DFT results

compound  space group  method  remark  result
SnSTe  F$\bar{4}$3m  PBE  -  cell volume V 1427 Å³; number of formula units Z 16
K$_{2}$MoO$_{4}$  C2/m  HSE06  -  cell volume V 521.4 Å³; number of formula units Z 4
Li$_{4}$NbO$_{4}$  I4/m  r2SCAN  -  cell volume V (Z = 2) 190.3 Å³
Nb$_{3}$HfO$_{8}$  Pmmm  r2SCAN  -  cell volume V (Z = 1) 143.9 Å³
MoCu$_{8}$  I4/mmm  r2SCAN  -  cell volume V 218.5 Å³; number of atoms in the cell 18
ZrWMo$_{2}$Si$_{4}$  Pmm2  PET-OMat-S (machine-learned potential)  -  cell volume V 127.1 Å³; number of atoms in the cell 8
Nb$_{2}$CN  R$\bar{3}$m  SevenNet-l3i5 (machine-learned potential)  -  cell volume V (hexagonal axes) 539.0 Å³; number of formula units Z 12; volume per atom 11.23 Å³
Li2Ba2PAs  P-6m2  LDA  -  cell volume V 149.6 Å³; number of formula units Z 1
PtTe  R$\bar{3}$m  PET-MAD-S 1.6 (machine-learned potential)  -  cell volume V (hexagonal axes) 283.5 Å³; number of atoms in the cell 12
ZrP  P6$_{3}$/mmc  PBEsol  -  cell volume V (Z = 2) 74.21 Å³; volume per atom 18.55 Å³
Ni5Zn4Sn  P4/mmm  PBE  -  cell volume V 129.2 Å³; number of formula units Z 1; volume per atom 12.92 Å³
Mg$_{2}$RhO$_{2}$(BO$_{3}$)  Pbam  r2SCAN  -  cell volume V 347.0 Å³; number of atoms in the cell 36
Ni$_{2}$NBr  P$\bar{6}$m2  r2SCAN  doubtful  cell volume V 53.60 Å³; number of atoms in the cell 4
Cu$_{3}$Si  Pmmm  MACE-MPA-0 (machine-learned potential)  -  cell volume V (4 atoms) 48.64 Å³
Sr2PdIrO6  C2/m  r2SCAN  -  cell volume V 270.6 Å³; number of formula units Z 2; volume per atom 13.53 Å³
ZrMo2O8  C2/m  PBEsol  -  cell volume V (Z = 2) 361.4 Å³